{"formula": "P6422 TaSi2(10-10) on P21/c LaVO4(001)", "xc": "r2SCAN+rVV10", "shortest film–substrate distance [Å]": 1.73, "dipole potential step across the interface [eV]": -0.156}
{"formula": "hexagonal V2AlC (0001) on tetragonal NdSF (001)", "xc": "r2SCAN+rVV10", "shortest film–substrate distance [Å]": 2.34, "dipole potential step across the interface [eV]": 0.25}
{"formula": "orthorhombic IrSi (010) on monoclinic As2S3 (010)", "xc": "r2SCAN+rVV10", "shortest film–substrate distance [Å]": 2.16, "dipole potential step across the interface [eV]": -0.162}
{"formula": "rhombohedral LaAlO3 (01-12) on cubic TmN (100)", "xc": "r2SCAN+rVV10", "shortest film–substrate distance [Å]": 2.19}
{"formula": "cubic Au (111) on cubic C (111)", "xc": "r2SCAN+rVV10", "shortest film–substrate distance [Å]": 2.24, "dipole potential step across the interface [eV]": 0.137}
{"formula": "rhombohedral NiS (02-21) on orthorhombic KO (010)", "xc": "r2SCAN+rVV10", "shortest film–substrate distance [Å]": 3.10, "dipole potential step across the interface [eV]": 2.78}
{"formula": "cubic TiW (110) [bcc (110)] on tetragonal Cu2HgGeS4 (110)", "xc": "r2SCAN+rVV10", "shortest film–substrate distance [Å]": 2.36, "dipole potential step across the interface [eV]": -0.575}
{"formula": "cubic GaAs (100) on cubic AlAs (100), coincidence cell 2", "xc": "r2SCAN+rVV10", "shortest cross-interface distance d_min [Å]": 2.45, "potential energy step across the interfacial dipole layer [eV]": -0.06}
{"formula": "hexagonal NbAu2 (10-10) on cubic Cs2ZrCl6 (111)", "xc": "r2SCAN+rVV10", "shortest film–substrate distance [Å]": 2.55, "dipole potential step across the interface [eV]": 1.05}
{"formula": "trigonal SiTe2 (01-11) on cubic CaO (100)", "xc": "r2SCAN+rVV10", "shortest film–substrate distance [Å]": 3.25, "dipole potential step across the interface [eV]": 0.30}
{"formula": "tetragonal W5Si3 (100) on cubic PbSe (100)", "xc": "r2SCAN+rVV10", "shortest film–substrate distance [Å]": 2.51}
{"formula": "cubic Ag (110) on orthorhombic Ag2SiO3 (001)", "xc": "r2SCAN+rVV10", "shortest film–substrate distance [Å]": 2.23, "dipole potential step across the interface [eV]": -0.144}
{"formula": "cubic Al (100) on cubic TiPtGe (100)", "xc": "r2SCAN+rVV10", "shortest film–substrate distance [Å]": 2.43, "dipole potential step across the interface [eV]": 0.03}
{"formula": "orthorhombic ZrSi2 (021) on hexagonal WSe2 (0001)", "xc": "r2SCAN+rVV10", "shortest film–substrate distance [Å]": 3.10, "dipole potential step across the interface [eV]": 0.19}
{"formula": "hexagonal MoP (0001) on trigonal Si3N4 (10-10)", "xc": "r2SCAN+rVV10", "shortest film–substrate distance [Å]": 1.94, "dipole potential step across the interface [eV]": -2.18}
{"formula": "tetragonal TaAs (001) on cubic Cu3Au (100)", "xc": "r2SCAN+rVV10", "shortest film–substrate distance [Å]": 2.60}
{"formula": "tetragonal NaMgAs (001) on cubic ZnGa2O4 (100)", "xc": "r2SCAN+rVV10", "shortest film–substrate distance [Å]": 2.31, "dipole potential step across the interface [eV]": -2.35}
{"formula": "hexagonal NbAu2 (11-20) on cubic Cu3TaSe4 (100)", "xc": "r2SCAN+rVV10", "shortest film–substrate distance [Å]": 2.60, "dipole potential step across the interface [eV]": 0.64}
{"formula": "hexagonal Nd (0001) on orthorhombic RuAl2 (111)", "xc": "r2SCAN+rVV10", "shortest film–substrate distance [Å]": 2.87, "dipole potential step across the interface [eV]": -0.987}
{"formula": "hexagonal WN (10-10) on cubic HgF2 (111)", "xc": "r2SCAN+rVV10", "shortest film–substrate distance [Å]": 1.98, "dipole potential step across the interface [eV]": -1.14}
{"formula": "cubic Ag (100) on cubic Cs2SnCl6 (100), coincidence cell 4", "xc": "r2SCAN+rVV10", "shortest film–substrate distance [Å]": 3.01, "dipole potential step across the interface [eV]": 1.02}
{"formula": "tetragonal HfO2 (001) on orthorhombic SrBi2Ta2O9 (100)", "xc": "r2SCAN+rVV10", "shortest film–substrate distance [Å]": 2.12}
{"formula": "trigonal HfTe2 (0001) on orthorhombic Ca3AsN (110)", "xc": "r2SCAN+rVV10", "shortest film–substrate distance [Å]": 3.11, "dipole potential step across the interface [eV]": 2.22}
{"formula": "TaN (10-10) (P-6m2) on monoclinic ZrO2 (11-1), coincidence cell 2", "xc": "r2SCAN+rVV10", "shortest film–substrate distance [Å]": 2.03, "dipole potential step across the interface [eV]": 0.313}